According to r2SCAN, TcNb₃Cs₂O₁₂ [P2₁, No. 4] has a magnetic moment per formula unit of 0.00 μB. At the r2SCAN level, Zr4Zn2O [Fd-3m] shows a magnetic moment per formula unit of 0.00 μB. According to r2SCAN+D4, MoSeS [Pnma, No. 62] has a magnetic moment per formula unit of 0.00 μB. According to PBEsol, InPd₂Ni₂Gd [Imm2, No. 44] (remark: another spin order may be lower) has a magnetic moment per formula unit of 6.97 μB. According to r2SCAN, GaNi₃TeSe [P6₃mc, No. 186] (remark: the magnetic order is undecided) has a magnetic moment per formula unit of 0.00 μB. According to HSE06, TaLa₂SbO₈ [Cm, No. 8] has a magnetic moment per formula unit of 0.00 μB. At the optB88-vdW level, NbMn2 [P63/mmc] (remark: in its own antiferromagnetic order) shows a magnetic moment per formula unit of 0.00 μB. According to r2SCAN, Y₂Rb₂B₂TeO₁₀ [P2₁/c, No. 14] has a magnetic moment per formula unit of 0.00 μB. At the HSE06+D3 level, ScYO₃ [R3̄, No. 148] shows a magnetic moment per formula unit of 0.00 μB. According to r2SCAN, FeNi4 [Cmmm] has a magnetic moment per formula unit of 5.96 μB. According to r2SCAN, CrRhPt2 [P4/mmm] (remark: the magnetic order is undecided) has a magnetic moment per formula unit of 2.38 μB. According to r2SCAN+U, Mo₂CrO₅ [P1̄, No. 2] (remark: the magnetic order is undecided) has a magnetic moment per formula unit of 2.0 μB. According to r2SCAN+rVV10, AcCs₄O₄ [C2/m, No. 12] has a magnetic moment per formula unit of 0.00 μB. According to LDA, CrSc₃N [Pm3̄m, No. 221] (remark: not the ground state) has a magnetic moment per formula unit of 3.77 μB. According to r2SCAN, Ti₃Gd₄O₁₂ [P1̄, No. 2] (remark: the magnetic order is undecided) has a magnetic moment per formula unit of 0.00 μB. At the r2SCAN level, GaNi₅SrP₂ [Cmcm, No. 63] shows a magnetic moment per formula unit of 0.00 μB.